Crystal	Space group	Functional	Remark	Result
InSe	Pnnm, No. 58	SG4	doubtful: it relaxed to a cell whose proportions differ from the given one's by over 8%	unit cell volume (Z = 4) 199.4 Å³
Co	Fd3̄m, No. 227	MACE-MPA-0 (machine-learned potential)	-	unit cell volume (24 atoms) 276.2 Å³
VAu₄	I4/m, No. 87	SevenNet-l3i5 (machine-learned potential)	-	unit cell volume (10 atoms) 173.5 Å³
SnF4	I4/mmm	LDA	-	unit cell volume (10 atoms) 122.0 Å³
CsGdZnTe3	Cmcm	PBE+D3	-	unit cell volume 848.6 Å³; number of formula units Z 4
InAsS	P21/m	LDA	-	unit cell volume (Z = 2) 123.8 Å³
CaZrP₂O₈	C2/m, No. 12	HSE06	-	unit cell volume 319.9 Å³; number of formula units Z 2
NbWSTe₃	P3m1, No. 156	vdW-DF-cx	-	unit cell volume (6 atoms) 142.8 Å³
MgGa₂SiO₆	P1̄, No. 2	r2SCAN	-	unit cell volume (Z = 2) 204.8 Å³
Sr₂RuNbO₆	P4/mmm, No. 123	MACE-MPA-0 (machine-learned potential)	-	unit cell volume (10 atoms) 133.3 Å³
Bi₂SCl₄	Ima2, No. 46	r2SCAN+D4	-	unit cell volume (28 atoms) 836.6 Å³
chalcopyrite AgInS2	I-42d	PBE	-	unit cell volume (16 atoms) 402.7 Å³; volume per atom 25.17 Å³